DFT results

With r2SCAN+SOC, we obtain for Pt2SnBi in P-6m2 a unit cell volume of 86.34 Å³, a number of formula units Z of 1 and a volume per atom of 21.58 Å³.
Calculations on HfSnSi2O8 in I-4m2 with SevenNet-l3i5+D3(BJ) (machine-learned potential) yield a volume of the unit cell of 259.8 Å³, a number of formula units Z of 2 and a volume per atom of 10.83 Å³.
Calculations on Na2MgH4 in I4/mmm with r2SCAN+rVV10 yield a unit cell volume (14 atoms) of 168.6 Å³ and a volume per atom of 12.04 Å³.
Calculations on KBi4O6I in P6/mmm with SevenNet-0 (machine-learned potential) yield a unit cell volume of 328.2 Å³ and a number of atoms in the cell of 12.
Calculations on MgCdHg2Te4 in P3m1 with PET-OMat-S (machine-learned potential) yield a unit cell volume (8 atoms) of 289.5 Å³.
With rSCAN, we obtain for ZrAu2Zn in Fm-3m a unit cell volume of 285.2 Å³ and a number of atoms in the cell of 16.
Calculations on OsSbSe in P21/c with PBEsol yield a volume of the unit cell of 238.0 Å³ and a number of atoms in the cell of 12.
Calculations on CaIn2As2 in R-3m with PBE yield a cell volume (hexagonal axes) of 414.8 Å³, a number of atoms in the cell of 15 and a volume per atom of 27.65 Å³.
With r2SCAN, we obtain for Zr4SiSb7 in Pm a unit cell volume (Z = 1) of 279.6 Å³.
With PBEsol, we obtain for SnSi2CGe2 in P3m1 a unit-cell volume (Z = 2) of 227.8 Å³.
Calculations on TaNbAu8 in Cmmm with r2SCAN+SOC yield a unit cell volume of 347.1 Å³ and a number of atoms in the cell of 20.
With optPBE-vdW, we obtain for Ni2PdZn3 in P4/mmm a cell volume of 78.41 Å³ and a number of formula units Z of 1.